trigonal TlCoBiCl$_{6}$ (space group P312, trigonal), (11-20) slab, 6.7 Å film by PET-OMat-S (machine-learned potential) => surface energy per unit area 0.03 J/m²
orthorhombic Ta$_{5}$W$_{6}$Mo (space group Immm, orthorhombic), (001) slab, 13.5 Å film by SevenNet-0 (machine-learned potential) => surface energy per unit area 3.14 J/m²
orthorhombic PdTiO$_{4}$ (space group Cmmm, orthorhombic), (100) slab by r2SCAN meta-GGA => surface energy per unit area 1.20 J/m²
D03 Fe$_{3}$Ge, (111) slab, outermost layer half a layer of Ge, subsurface Fe by r2SCAN meta-GGA => surface energy per unit area 1.85 J/m²
tetragonal BaMg$_{2}$Bi$_{2}$ (space group I4/mmm, tetragonal), (101) slab, outermost layer half a layer of Ba, subsurface Mg by r2SCAN+rVV10 => surface energy per unit area 0.69 J/m²
cubic AsTe (space group Fm-3m, cubic), (110) slab, outermost layer AsTe, subsurface AsTe by r2SCAN+rVV10 => surface energy per unit area 0.45 J/m²
Zr3CdO (space group Pm-3m), (100) surface by r2SCAN meta-GGA => surface energy per unit area 1.45 J/m²
tetragonal SrLaGaO$_{4}$ (space group I4mm, tetragonal), (100) slab, 5.8 Å film by r2SCAN+D3(BJ)-ATM (remark: doubtful: it includes the strain energy of another functional's geometry) => surface energy per unit area 1.48 J/m²
CsRbK4P2 (space group R-3m), (01-12) surface by r2SCAN meta-GGA => surface energy per unit area 0.20 J/m²
tetragonal BaAgAl$_{3}$ (space group I4mm, tetragonal), (001) slab by r2SCAN meta-GGA => surface energy per unit area 0.90 J/m²
hexagonal Th$_{3}$Fe$_{14}$Be (space group P-62m, hexagonal), (20-21) slab by r2SCAN meta-GGA => surface energy per unit area 2.02 J/m²
triclinic V$_{2}$Ti$_{2}$O$_{7}$ (space group P-1, triclinic), (010) slab, 5.0 Å film by r2SCAN+rVV10 (remark: doubtful: it includes the strain energy of another functional's geometry) => surface energy per unit area 0.99 J/m²